DFT results

orthorhombic Ti2AuGa3 [Imm2, No. 44]
functional: r2SCAN
Im ε_inter at ħω = 0.5 eV: 62
Im ε_inter at ħω = 0.75 eV: 51
Im ε_inter at ħω = 1 eV: 39
Im ε_inter at ħω = 1.25 eV: 30
Im ε_inter at ħω = 1.5 eV: 23
Im ε_inter at ħω = 2 eV: 18

tetragonal YPtGa2Al4 [P4/mmm, No. 123]
functional: r2SCAN
Im ε_inter at ħω = 3 eV: 17
Im ε_inter at ħω = 5 eV: 7.7

rhombohedral SrPdZn2 [R3m, No. 160]
functional: r2SCAN
Im ε_inter at ħω = 0.5 eV: 79
Im ε_inter at ħω = 0.75 eV: 34
Im ε_inter at ħω = 1 eV: 28
Im ε_inter at ħω = 1.25 eV: 15
Im ε_inter at ħω = 1.5 eV: 8.7
Im ε_inter at ħω = 2 eV: 4.9

orthorhombic In2Sn5 [Immm, No. 71]
functional: r2SCAN
Im ε_inter at ħω = 3 eV: 7.4
Im ε_inter at ħω = 5 eV: 2.0

Ca2Rh4PdAs3 [P-4m2]
functional: r2SCAN
Im ε_inter at ħω = 0.5 eV: 46
Im ε_inter at ħω = 0.75 eV: 37
Im ε_inter at ħω = 1 eV: 34
Im ε_inter at ħω = 1.25 eV: 27
Im ε_inter at ħω = 1.5 eV: 27
Im ε_inter at ħω = 2 eV: 15

orthorhombic K3LuB24 [Amm2, No. 38]
functional: r2SCAN
Im ε_inter at ħω = 0.5 eV: 27
Im ε_inter at ħω = 0.75 eV: 17
Im ε_inter at ħω = 1 eV: 6.5
Im ε_inter at ħω = 1.25 eV: 2.8
Im ε_inter at ħω = 1.5 eV: 1.4
Im ε_inter at ħω = 2 eV: 1.4

monoclinic AgIn4Bi [C2/m, No. 12]
functional: r2SCAN
Im ε_inter at ħω = 0.5 eV: 160
Im ε_inter at ħω = 0.75 eV: 101
Im ε_inter at ħω = 1 eV: 75
Im ε_inter at ħω = 1.25 eV: 58
Im ε_inter at ħω = 1.5 eV: 44
Im ε_inter at ħω = 2 eV: 23

BaNi2Bi2 [C2/m]
functional: r2SCAN
Im ε_inter at ħω = 3 eV: 9.4
Im ε_inter at ħω = 5 eV: 8.8

monoclinic Ho4Ni2InGe4 [C2/m, No. 12]
functional: r2SCAN
Im ε_inter at ħω = 0.5 eV: 34
Im ε_inter at ħω = 0.75 eV: 23
Im ε_inter at ħω = 1 eV: 25
Im ε_inter at ħω = 1.25 eV: 25
Im ε_inter at ħω = 1.5 eV: 22
Im ε_inter at ħω = 2 eV: 21

tetragonal La2MgPd4Si3 [P-4m2, No. 115]
functional: r2SCAN
Im ε_inter at ħω = 0.5 eV: 86
Im ε_inter at ħω = 0.75 eV: 55
Im ε_inter at ħω = 1 eV: 25
Im ε_inter at ħω = 1.25 eV: 19
Im ε_inter at ħω = 1.5 eV: 15
Im ε_inter at ħω = 2 eV: 12

tetragonal TiNiRh4Zn2 [P4/mmm, No. 123]
functional: r2SCAN
Im ε_inter at ħω = 3 eV: 22
Im ε_inter at ħω = 5 eV: 7.1

trigonal Hf3CP2 [P-3m1, No. 164]
functional: r2SCAN
Im ε_inter at ħω = 3 eV: 12
Im ε_inter at ħω = 5 eV: 9.8

orthorhombic TiTaB [Cmcm, No. 63]
functional: r2SCAN
Im ε_inter at ħω = 0.5 eV: 31
Im ε_inter at ħω = 0.75 eV: 29
Im ε_inter at ħω = 1 eV: 25
Im ε_inter at ħω = 1.25 eV: 20
Im ε_inter at ħω = 1.5 eV: 18
Im ε_inter at ħω = 2 eV: 18

tetragonal Sc5HfPd4 [P4/mmm, No. 123]
functional: r2SCAN
Im ε_inter at ħω = 0.5 eV: 65
Im ε_inter at ħω = 0.75 eV: 41
Im ε_inter at ħω = 1 eV: 38
Im ε_inter at ħω = 1.25 eV: 21
Im ε_inter at ħω = 1.5 eV: 13
Im ε_inter at ħω = 2 eV: 7.6

tetragonal YPd6Zn [P4/mmm, No. 123]
functional: r2SCAN
Im ε_inter at ħω = 0.5 eV: 50
Im ε_inter at ħω = 0.75 eV: 50
Im ε_inter at ħω = 1 eV: 34
Im ε_inter at ħω = 1.25 eV: 21
Im ε_inter at ħω = 1.5 eV: 19
Im ε_inter at ħω = 2 eV: 17

ZrTiSnC [P-3m1]
functional: r2SCAN
Im ε_inter at ħω = 3 eV: 15
Im ε_inter at ħω = 5 eV: 13

FeRhGa2 [P4/mmm]
functional: r2SCAN
Im ε_inter at ħω = 3 eV: 14
Im ε_inter at ħω = 5 eV: 8.9

monoclinic Sr2ZnInN [P2_1/m, No. 11]
functional: r2SCAN+rVV10
Im ε_inter at ħω = 3 eV: 5.4
Im ε_inter at ħω = 5 eV: 5.3

orthorhombic LaNiGe3 [Cmmm, No. 65]
functional: r2SCAN
Im ε_inter at ħω = 0.5 eV: 36
Im ε_inter at ħω = 0.75 eV: 32
Im ε_inter at ħω = 1 eV: 30
Im ε_inter at ħω = 1.25 eV: 28
Im ε_inter at ħω = 1.5 eV: 25
Im ε_inter at ħω = 2 eV: 20

ScCuSi2 [Cmcm]
functional: r2SCAN
Im ε_inter at ħω = 3 eV: 16
Im ε_inter at ħω = 5 eV: 9.2

FeCo [Cmmm]
functional: r2SCAN
Im ε_inter at ħω = 0.5 eV: 29
Im ε_inter at ħω = 0.75 eV: 18
Im ε_inter at ħω = 1 eV: 16
Im ε_inter at ħω = 1.25 eV: 14
Im ε_inter at ħω = 1.5 eV: 15
Im ε_inter at ħω = 2 eV: 16

tetragonal PdPtCuAu [P4mm, No. 99]
functional: r2SCAN
Im ε_inter at ħω = 0.5 eV: 78
Im ε_inter at ħω = 0.75 eV: 57
Im ε_inter at ħω = 1 eV: 40
Im ε_inter at ħω = 1.25 eV: 29
Im ε_inter at ħω = 1.5 eV: 23
Im ε_inter at ħω = 2 eV: 17

tetragonal Sc5RuAl4 [P4/mmm, No. 123]
functional: r2SCAN
Im ε_inter at ħω = 3 eV: 17
Im ε_inter at ħω = 5 eV: 6.9

BaAlSi [P-6m2]
functional: r2SCAN
Im ε_inter at ħω = 3 eV: 13
Im ε_inter at ħω = 5 eV: 8.3

monoclinic Ca4PtN [C2/c, No. 15]
functional: r2SCAN
Im ε_inter at ħω = 0.5 eV: 30
Im ε_inter at ħω = 0.75 eV: 27
Im ε_inter at ħω = 1 eV: 25
Im ε_inter at ħω = 1.25 eV: 13
Im ε_inter at ħω = 1.5 eV: 9.6
Im ε_inter at ħω = 2 eV: 5.1

trigonal InZrSe2 [P-3m1, No. 164]
functional: r2SCAN+rVV10
Im ε_inter at ħω = 0.5 eV: 16
Im ε_inter at ħω = 0.75 eV: 12
Im ε_inter at ħω = 1 eV: 9.9
Im ε_inter at ħω = 1.25 eV: 7.5
Im ε_inter at ħω = 1.5 eV: 7.8
Im ε_inter at ħω = 2 eV: 8.9

tetragonal BaPt2SnSb [P4/nmm, No. 129]
functional: r2SCAN
Im ε_inter at ħω = 0.5 eV: 46
Im ε_inter at ħω = 0.75 eV: 29
Im ε_inter at ħω = 1 eV: 21
Im ε_inter at ħω = 1.25 eV: 21
Im ε_inter at ħω = 1.5 eV: 17
Im ε_inter at ħω = 2 eV: 12

δ-Ti3Hg [Pm-3m]
functional: r2SCAN
Im ε_inter at ħω = 3 eV: 15
Im ε_inter at ħω = 5 eV: 7.2

monoclinic Zr4Ni2S [C2/m, No. 12]
functional: r2SCAN
Im ε_inter at ħω = 0.5 eV: 46
Im ε_inter at ħω = 0.75 eV: 42
Im ε_inter at ħω = 1 eV: 41
Im ε_inter at ħω = 1.25 eV: 35
Im ε_inter at ħω = 1.5 eV: 26
Im ε_inter at ħω = 2 eV: 18

orthorhombic TiRuIrPt [Pmmm, No. 47]
functional: r2SCAN
Im ε_inter at ħω = 3 eV: 34
Im ε_inter at ħω = 5 eV: 7.9

tetragonal Hf4CO [I4_1md, No. 109]
functional: r2SCAN
Im ε_inter at ħω = 0.5 eV: 56
Im ε_inter at ħω = 0.75 eV: 26
Im ε_inter at ħω = 1 eV: 21
Im ε_inter at ħω = 1.25 eV: 21
Im ε_inter at ħω = 1.5 eV: 18
Im ε_inter at ħω = 2 eV: 13

tetragonal LaCo4Ge6 [I-42m, No. 121]
functional: r2SCAN
Im ε_inter at ħω = 3 eV: 20
Im ε_inter at ħω = 5 eV: 12